DFT (r2SCAN) predicts that Hf2In3 [P4/m] has an interband ε2 (0.5 eV) of 56, an interband ε2 (0.75 eV) of 38, an interband ε2 (1 eV) of 29, an interband ε2 (1.25 eV) of 26, an interband ε2 (1.5 eV) of 23 and an interband ε2 (2 eV) of 23.
r2SCAN+rVV10 predicts that C28H36N2O4S2 [P-1] has a distance to the next valence band of 0.74 eV.
DFT (PBEsol) gives AlIn3P2Sb2 [P3m1] (+0.5% biaxial strain parallel to (10-10)) a reflectance at 589 nm of 41.07 %, a refractive index at 589 nm of 4.351, an extinction coefficient at 589 nm of 0.950, a refractive index at 193 nm of 0.884 and an extinction coefficient at 193 nm of 2.314.
an NMR calculation (GIPAW in PBEsol, calibrated on measured shifts) gives spinel Ga2O4Zn (element: Ga) a mean shift of ⁷¹Ga of 94 ppm.
HISS gives AsNaTe2Zr2 [R-3m] a lowest optical phonon at the zone centre (negative if imaginary) of 78.34 cm⁻¹.
HISS gives GePd4Si [P4/mmm] a lowest optical phonon at the zone centre (negative if imaginary) of 92.29 cm⁻¹.
DFT (r2SCAN) gives HfMg3O5 [Pc] a volume of 11 Å³ per atom.
DFT (r2SCAN) gives K3O6RbSe2 [P-3] an electron mass (in the ab plane) of 1.4 m_e and an electron mass (along c) of 1.6 m_e.
DFT (r2SCAN) gives AlCV3 [Pnma] (remark: elastically unstable) an elastic constant (C11) of 241 GPa, an elastic constant (C12) of 154 GPa, an elastic constant (C13) of 82.2 GPa, an elastic constant (C22) of 299 GPa, an elastic constant (C23) of 129 GPa and an elastic constant (C33) of 314 GPa.
r2SCAN+D4 gives PtS2 [R-3m] a magnetic moment of 0.0 μB per atom.
DFT (r2SCAN) predicts that monoclinic PdSe2 has a vibrational free energy (50 K) of 28 meV/atom, a vibrational free energy (100 K) of 23 meV/atom, a vibrational free energy (200 K) of 2 meV/atom, a vibrational free energy (298 K) of -29 meV/atom, a vibrational free energy (600 K) of -171 meV/atom and a vibrational free energy (1000 K) of -418 meV/atom.
r2SCAN+rVV10 gives Br3MoN [P-1] an energy above hull of 97 meV/atom, a cohesive energy of 3.58 eV/atom and a density of 4.26 g/cm³.
r2SCAN+rVV10 gives KOsCl6 [C2/c] an electron effective mass of 7.80 electron masses.
DFT (r2SCAN) predicts that Bi2GeSc5 [Pnma] has a calculated band gap with spin-orbit coupling of 0.00 eV.
r2SCAN+U gives Bi3Cr2FeO12 [C2/c] a field gradient Vzz (Fe) of -6.06 ×10²¹ V/m², a field gradient's asymmetry (Fe) of 0.84, a field gradient Vzz (Cr) of 2.28 ×10²¹ V/m², a field gradient's asymmetry (Cr) of 0.57, a quadrupole coupling size (Cr) of 8.26 MHz and a highest NQR line (Cr) of 4.35 MHz.
DFT (r2SCAN) predicts that AcRuAsH [P4/nmm] has a mean Bader charge (Ac) of 1.80 e, a mean Bader charge (Ru) of -0.36 e, a mean Bader charge (As) of -0.69 e and a mean Bader charge (H) of -0.75 e.
r2SCAN+rVV10 predicts that a film of HgF2(110) [Fm-3m] on Si(110) [Fd-3m], fit 4 has a work of separation of 3.28 J/m², a shortest distance across of 1.60 Å and an interface dipole of 0.602 eV.
HSE06 + SOC predicts that Ag6O6Te [R-3] has a undoped conductivity over relaxation time (900 K) of 0.0087 ×10¹⁸ per Ω m s.
DFT (r2SCAN) predicts that GeIn2MgO5 [P3m1] has a calculated band gap of 1.4 eV.
DFT (r2SCAN) predicts that osarsite (AsOsS) has an electron effective mass of 1.30 electron masses.
DFT (r2SCAN) gives LaNiSn [Pnma] a plasma frequency of 2.64 eV, a rms Fermi velocity of 3.00 ×10⁵ m/s, a resistivity times mean free path of 23.0 ×10⁻¹⁶ Ω m², a lowest plasma frequency of 2.18 eV, a highest plasma frequency of 2.85 eV and a resistivity times mean free path along best axis of 18.8 ×10⁻¹⁶ Ω m².
HSE06 + SOC gives AlMgY [P-62m] a undoped conductivity over relaxation time (a, 300 K) of 47 ×10¹⁸ per Ω m s, a undoped conductivity over relaxation time (a, 600 K) of 49 ×10¹⁸ per Ω m s, a undoped conductivity over relaxation time (a, 900 K) of 53 ×10¹⁸ per Ω m s, a undoped conductivity over relaxation time (c, 300 K) of 140 ×10¹⁸ per Ω m s, a undoped conductivity over relaxation time (c, 600 K) of 140 ×10¹⁸ per Ω m s and a undoped conductivity over relaxation time (c, 900 K) of 130 ×10¹⁸ per Ω m s.
r2SCAN+rVV10 with HSE06 band edges predicts that monolayer ZrSe2/Ru(10-11) (remark: this method failed a lab check: a barrier's change between two contacts, against spectra) has an electron barrier of 0.444 eV and a hole barrier of 0.598 eV.
DFT (r2SCAN) gives Ca4Hf4O11 [Pm] an elastic constant (C46) of -1.1 GPa.
DFT (r2SCAN) gives RuSc2Zr [Imm2] a mean Bader charge (Sc) of 1.26 e, a mean Bader charge (Zr) of 0.04 e and a mean Bader charge (Ru) of -2.56 e.
DFT (PBEsol) gives KInCl4 [I41/a] a bulk modulus of 13 GPa.
DFT (r2SCAN) predicts that AgAsBa [P63/mmc] has a density of 6.37 g/cm³, an energy above competing phases of -79 meV/atom and a cohesive energy of 3.53 eV/atom.
DFT (r2SCAN) gives AuSbO3 [C2/m] (at 300 K) a median speed (heat carriers along the best direction) of 2.0 km/s and a median lifetime (heat carriers along the best direction) of 33 ps.
r2SCAN+rVV10 gives F-43m GaSb(111)A on R-3m GeSb2Te4(0001) a work of separation of 0.45 J/m² and a shortest distance across of 2.89 Å.
DFT (r2SCAN) predicts that BaGa2PtZn [I-4m2] has a volume of 22 Å³ per atom.
r2SCAN+rVV10 predicts that a film of MgBr2(0001) [P-3m1] on LaSeF(10-12) [P63/mmc], fit 2 has a work of separation of 0.280 J/m², a shortest distance across of 2.98 Å and an interface dipole of -0.304 eV.
DFT (PBEsol) gives wurtzite InN [P63mc] (+4.5% shear strain between [1-100] and [0001]) a lowest optical phonon at the zone centre (negative if imaginary) of 83.44 cm⁻¹.